Calculated properties

crystal & symmetry & functional & magnetic moment [μB/formula unit] \\
\hline
BaPd$_{2}$O$_{4}$ & I4$_{1}$/a, No. 88 & DFT-r2SCAN & 2.00 \\